| Compound | Symmetry | System | experiment | Theory | Remark | Result |
|---|---|---|---|---|---|---|
| Al4NbLa | F-43m | - | - | MACE-MPA-0 (machine-learned potential) | - | modulus of rigidity (Hill average) 57.74 GPa; polycrystalline Young's modulus (Hill) 145.8 GPa; c11 173.5 GPa; c12 66.80 GPa; c44 60.86 GPa; isotropic Poisson ratio (VRH) 0.263 |
| Ga2CoZr6 (11-20) | P-62m | - | - | r2SCAN | - | surface energy σ 1.68 J/m^2 |
| PaRbS3 | Pm-3m | protactinium vacancy defect (v_Pa), at the defect's most favorable μ limit | - | r²SCAN+rVV10 with HSE06 band edges | - | ΔH_f (E_F = E_VBM + E_g/2) 2.63 eV |
| CeSrK2Se4 | P2/m | - | - | HSE06 | - | calculated VBM–CBM gap 1.69 eV |
| LaSi2 | P6/mmm | - | LaSi2 (I41/amd): formation enthalpy = -44.4 kcal/mol, or -0.642 eV/atom (298 K) | r2SCAN | - | formation enthalpy -0.67 eV per atom |
| IrRhNb2 | P4/mmm | - | - | r2SCAN | - | resistivity–mean free path product along the worst axis 6.23 ×10⁻¹⁶ Ω m² |
| Rh9Y4Si5 | R-3m | - | - | r2SCAN | - | imaginary dielectric function ε_2 (interband only) at 0.5 eV 107; imaginary dielectric function ε_2 (interband only) at 0.75 eV 55; imaginary dielectric function ε_2 (interband only) at 1 eV 34; imaginary dielectric function ε_2 (interband only) at 1.25 eV 26; imaginary dielectric function ε_2 (interband only) at 1.5 eV 24; imaginary dielectric function ε_2 (interband only) at 2 eV 21 |
| OsNpPN | P4/nmm | neptunium-237 Mössbauer spectra | - | r2SCAN | - | Np isomer shift δ (vs. NpAl2) -6 mm/s |
| AlTlF4 | I4/mcm | valence-band holes | - | HSE06 with spin–orbit coupling | - | 300 K Seebeck coefficient when doped to 1e+18 carriers per cubic centimeter 715 μV/K; 300 K Seebeck coefficient when doped to 1e+19 carriers per cubic centimeter 517 μV/K; 300 K Seebeck coefficient when doped to 1e+20 carriers per cubic centimeter 320 μV/K; 300 K Seebeck coefficient when doped to 1e+21 carriers per cubic centimeter 130 μV/K |
| Ca(HSeO3)2·H2O | P-1 | at a temperature of 300 K | - | r2SCAN | - | phonon frequency at which cumulative κ_lat reaches 50% of the total 46 cm-1; phonon frequency at which cumulative κ_lat reaches 90% of the total 102 cm-1 |
| Zn6Te5O | Pm | - | - | r²SCAN+D4 | doubtful: it includes the strain energy of another functional's geometry | formation enthalpy -0.58 eV per atom |
| CoCaO3 (120) | Pnma | - | - | r2SCAN | - | surface energy σ 0.93 J/m^2 |
| BaRhSn | P4/nmm | - | - | r2SCAN | - | EFG V_zz (Sn) -1.24 ×10²¹ V/m²; η of the EFG at Sn 0.00 |
| LaCa3H8 | Pm-3m | - | - | r2SCAN | - | volume 13.7 Å3/atom |
| Au2CuTa | P4mm | - | - | r2SCAN | - | formation enthalpy -0.01 eV per atom |
| thortveitite-type Mg2As2O7 | C2/m | - | - | r2SCAN | - | bulk modulus B 116 GPa |
| diamond cubic Si | Fd-3m | In on Si's site next to interstitial C | - | r2SCAN | - | acceptor ionization energy (0/-) 0.44 eV |
| ordered ZnSe0.75S0.25 | P-43m | selenium-on-zinc antisite (Se_Zn), at the defect's most favorable μ limit | - | r²SCAN with HSE06 band edges | further charges may be stable | ΔE_f(q = +2) with the Fermi energy at the VBM 1.00 eV; ΔE_f(q = +1) with the Fermi energy at the VBM 1.21 eV; ΔE_f(q = 0) with the Fermi energy at the VBM 1.80 eV; ΔE_f(q = -1) with the Fermi energy at the VBM 3.79 eV; ΔE_f(q = -2) with the Fermi energy at the VBM 5.68 eV |
| Li3TeO4H | P21/m | - | - | r²SCAN+rVV10 | - | electron effective mass m* 1.90 mₑ |
| LaBaO2I | P21/m | - | - | r²SCAN+rVV10 shifted to the HSE06 gap | - | refractive index extrapolated to infinite wavelength 1.93; electronic dielectric constant 3.74; refractive index at a wavelength of 589 nm 1.98; Δn (long-wavelength limit) 0.060; optical birefringence at 589 nm 0.065; constringence 30 |
| Ba4As2Br | I-42d | - | - | r²SCAN+rVV10 | - | maximum on-site magnetic moment 0.06 μ_B; saturation magnetisation μ_0M_s 0.04 T; magnitude of the spin polarisation of the Fermi-level density of states 75 % |
| I41/amd Mo2N(001) on Fm-3m HfO2(111) | - | - | - | r²SCAN+rVV10 with HSE06 band edges | this method failed a lab check: a barrier's change between two metals on one substrate | barrier height Φ_Bn 1.41 eV; barrier height Φ_Bp 4.02 eV |
| Zr2InBa3O9 | P-3m1 | - | - | r2SCAN | - | C11 237 GPa; C12 86.9 GPa; C13 95.7 GPa; C33 232 GPa; C44 81.6 GPa; C14 -10.2 GPa |
| Al5Ni2La4 | P2/m | - | - | r2SCAN | - | bare plasma frequency ω_pl 3.34 eV; Fermi velocity v_F (rms) 3.74 ×10⁵ m/s; electrical resistivity times electron MFP 17.8 ×10⁻¹⁶ Ω m²; smallest intraband plasma frequency 2.55 eV; ħω_p (max) 4.24 eV; ρλ along the most favorable axis 12.0 ×10⁻¹⁶ Ω m² |
| Au2CuY3 | P-3m1 | - | - | r2SCAN | - | density of states at the Fermi level with spin-orbit coupling 0.47 per eV per atom |
| LaY2Ni2B2N3 | I4/mmm | - | - | r2SCAN | - | position of the reflectivity dip 600 nm; reflectivity at the bottom of the spectral dip 26 % |
| ordered Ga0.5Al0.5P | P-4m2 | magnesium at the aluminum position (Mg_Al) | - | HSE06 | - | acceptor ionization energy (0/-) 0.06 eV; E_CBM - E(0/-) 2.23 eV |
| MgHg5Se4Te2 | P3m1 | +1% biaxial strain in the (0001) plane | - | r2SCAN | - | min. optical phonon freq. at Γ (imag. as negative) 14.83 cm-1 |
| AlGa3Pd4La2 | P-4m2 | - | - | r2SCAN | - | 4s-projected electron count per Ga site in the occupied bands 1.2; gallium 4s band centre (filled states only, Fermi level at zero) -6.61 eV; 4p-projected electron count per Ga site in the occupied bands 2.1; gallium 4p band centre (filled states only, Fermi level at zero) -2.64 eV; 3p-projected electron count per Al site in the occupied bands 2.0; aluminum 3p band centre (filled states only, Fermi level at zero) -2.74 eV |
| MoHfGe4 | C2/m | same cell size and shape as NbMoGe4 | - | PBEsol | - | min. optical phonon freq. at Γ (imag. as negative) 137.1 cm-1 |
| Ca2BiO6As | Cmc21 | nitrogen at the oxygen position (N_O), on the 4a site, fractional coordinates 0, 0.18, 0.76 | - | r²SCAN with HSE06 band edges | - | emission FWHM at 300 K for electron capture in charge state 0 0.60 eV |
| Fe67B17P16 glass | - | - | - | r2SCAN | a learned potential made the glass | specific mass 6.86 g/cm^3 |